Compound & Space group & Theory & Result \\
\hline
SrCu$_{2}$SiAs & I4mm, no. 107 & r2SCAN+rVV10 & volume of the unit cell 176.5 Å³; number of atoms in the cell 10 \\
La2ScSn2 & Immm & DFT-HSE06 & volume of the unit cell 305.6 Å³; number of formula units Z 2; volume per atom 30.56 Å³ \\